Compound	Space group	Case	experiment	Theory	Remark	E_vac − E_CBM [eV]
(100) GaAl4P2As3 surface	Imm2	4.0 Å slab	-	HSE	-	3.45
(100) ordered CsCl0.75Br0.25 surface	I4/mmm	10.5 Å slab	-	revTPSS	-	0.89
(011) Sr7Mn4O12 surface	P2_1/c	terminated by a half-occupied layer of O over O, from the bulk band edges	-	HSE	-	1.19
tin monosulfide (SnS)	P2_12_12_1	(001) facet, 13.9 Å slab	SnS (Pnma): surface electron affinity = 3.65 eV (single crystal, 300 K, XPS and IPES)	HISS	-	3.31
ZnGaON	Pca21	(110) surface, ending in ZnO over ZnO, from the bulk band edges	-	r²SCAN	-	4.24
(11-20) GaAl3PSb3 surface	R3m	8.5 Å slab	-	GGA-PBEsol	-	4.21
(110) chalcopyrite Ga0.5Al0.5As surface	-	10.0 Å slab	-	r²SCAN	-	4.28
BiScO4	Cmmm	(010) surface, ending in O over BiScO2, from the bulk band edges	-	HSE	-	6.86
Ag3Ga2AlSe6	I-4	(105) surface, ending in GaSe over Se, GaSe, Ag, Se, Ag and GaSe, from the bulk band edges	-	r²SCAN	-	4.62
(010) CsAsH surface	C2/m	5.6 Å slab	-	r²SCAN	-	0.61
(010) BaMn(PO4)F2 surface	P2_1/c	terminated by O over Ba, from the bulk band edges	-	HSE	-	2.87
(11-20) RaRhF6 surface	R-3m	3.8 Å slab	-	HSE	-	5.93
(10-10) Cs2LaAgI6 surface	P-3m1	21.7 Å slab	-	r²SCAN	-	2.39
(100) ordered In0.2Al0.8N surface	I-4	3.5 Å slab	-	HSE	-	4.95
(210) KSrPS4 surface	Pnma	terminated by K over S, from the bulk band edges	-	HSE	-	1.92
sodium dipotassium citrate (C6H5K2NaO7)	P-1	(010) facet, terminated by K over 2 O, from the bulk band edges	-	r²SCAN+rVV10	-	-0.04
(10-2) GdTa3O9 surface	P2_1/m	terminated by 2 O over 2 O and O, from the bulk band edges	-	r²SCAN	-	4.04
C5H10CuO6	P21	(001) surface, ending in O over 2 H, from the bulk band edges	-	r²SCAN+rVV10	-	4.66
copper(II) triflate (CuC2S2O6F6)	P-1	(100) facet, terminated by CS over OF, from the bulk band edges	-	HSE	-	4.25
(0001) TlTmSe2 surface	R-3m	terminated by a half-occupied layer of Tl over Se, from the bulk band edges	-	r²SCAN+rVV10	4f levels left out	2.30
barium metaniobate (BaNb2O6)	Pbam	(120) facet, terminated by a half-occupied layer of BaO2 over O, from the bulk band edges	-	r²SCAN	-	2.90
(11-20) Cs4BeP2 surface	R-3m	6.0 Å slab	-	r²SCAN	-	0.76
(101) ordered Ba0.8Ca0.2F2 surface	I4/m	10.2 Å slab	-	r²SCAN	-	0.85
(01-12) Mg5Ni3O8 surface	R-3m	terminated by Mg3NiO4 over Mg2Ni2O4, from the bulk band edges	-	r²SCAN+U	-	0.99